Crystal  Symmetry  Functional  Result
LiTi2N3  Cmcm  DFT-LDA  cell volume V 257.5 Å³; number of atoms in the cell 24
HfZrC2  R-3m  DFT (PBEsol)  cell volume V (hexagonal axes, 12 atoms) 149.8 Å³